Calculated properties

formula & space group & method & remark & result \\
\hline
Ba2BiCa2OP & I4mm & HSE06 + SOC & - & undoped electrical conductivity over relaxation time at 300 K 0.00098 ×10¹⁸ per Ω m s; undoped electrical conductivity over relaxation time at 600 K 0.094 ×10¹⁸ per Ω m s; undoped electrical conductivity over relaxation time at 900 K 0.53 ×10¹⁸ per Ω m s \\
Na2AuAs & Cmcm & r²SCAN + SOC & The undoped crystal's own electrons and holes change the coefficient by 10 μV/K or more up to 10¹⁹ per cm³ at 600 K and up to 10¹⁹ at 900 K, and the second set's often at heavier doping and lower temperature too. Those values, of which some even have their sign reversed, hang on the gap, and on giving electrons and holes the same relaxation time. r2SCAN usually makes a gap too narrow. HSE06 gives these bands a gap of 0.69 eV & undoped electrical conductivity over relaxation time at 300 K 0.00073 ×10¹⁸ per Ω m s; undoped electrical conductivity over relaxation time at 600 K 0.16 ×10¹⁸ per Ω m s; undoped electrical conductivity over relaxation time at 900 K 1.1 ×10¹⁸ per Ω m s \\
C7Y4 & P21/c & r²SCAN + SOC & The undoped crystal's own electrons and holes change the coefficient by 10 μV/K or more up to 10¹⁹ per cm³ at 300 K, up to 10²⁰ at 600 K and up to 10²⁰ at 900 K, and the second set's often at heavier doping and lower temperature too. Those values, of which some even have their sign reversed, hang on the gap, and on giving electrons and holes the same relaxation time. r2SCAN usually makes a gap too narrow. HSE06 gives these bands a gap of 0.33 eV & σ3/τ (undoped, 300 K) 0.071 ×10¹⁸ per Ω m s; σ3/τ (undoped, 600 K) 0.32 ×10¹⁸ per Ω m s; σ3/τ (undoped, 900 K) 0.82 ×10¹⁸ per Ω m s \\
hexagonal GeSb2Te4 & R-3m & r²SCAN + SOC & The undoped crystal's own electrons and holes change the coefficient by 10 μV/K or more up to 10¹⁸ per cm³ at 300 K, up to 10¹⁹ at 600 K and up to 10²⁰ at 900 K, and the second set's often at heavier doping and lower temperature too. Those values hang on the gap, and on giving electrons and holes the same relaxation time. r2SCAN usually makes a gap too narrow. HSE06 gives these bands a gap of 0.21 eV & undoped electrical conductivity over relaxation time along the a axis at 300 K 0.34 ×10¹⁸ per Ω m s; undoped electrical conductivity over relaxation time along the a axis at 600 K 1.8 ×10¹⁸ per Ω m s; undoped electrical conductivity over relaxation time along the a axis at 900 K 5.2 ×10¹⁸ per Ω m s; undoped electrical conductivity over relaxation time along the c axis at 300 K 0.027 ×10¹⁸ per Ω m s; undoped electrical conductivity over relaxation time along the c axis at 600 K 0.35 ×10¹⁸ per Ω m s; undoped electrical conductivity over relaxation time along the c axis at 900 K 1.6 ×10¹⁸ per Ω m s \\
InIr2Nb2Sb & I-42d & r²SCAN + SOC & The undoped crystal's own electrons and holes change the coefficient by 10 μV/K or more up to 10¹⁸ per cm³ at 600 K and up to 10¹⁹ at 900 K, and the second set's often at heavier doping and lower temperature too. Those values, of which some even have their sign reversed, hang on the gap, and on giving electrons and holes the same relaxation time. HSE06 gives these bands a gap of 1.00 eV & undoped electrical conductivity over relaxation time along the a axis at 300 K 3.4e-05 ×10¹⁸ per Ω m s; undoped electrical conductivity over relaxation time along the a axis at 600 K 0.025 ×10¹⁸ per Ω m s; undoped electrical conductivity over relaxation time along the a axis at 900 K 0.30 ×10¹⁸ per Ω m s; undoped electrical conductivity over relaxation time along the c axis at 300 K 1.5e-05 ×10¹⁸ per Ω m s; undoped electrical conductivity over relaxation time along the c axis at 600 K 0.014 ×10¹⁸ per Ω m s; undoped electrical conductivity over relaxation time along the c axis at 900 K 0.18 ×10¹⁸ per Ω m s \\
WC-type niobium nitride & - & HSE06 + SOC & - & undoped electrical conductivity over relaxation time at 300 K 16 ×10¹⁸ per Ω m s; undoped electrical conductivity over relaxation time at 600 K 19 ×10¹⁸ per Ω m s; undoped electrical conductivity over relaxation time at 900 K 24 ×10¹⁸ per Ω m s \\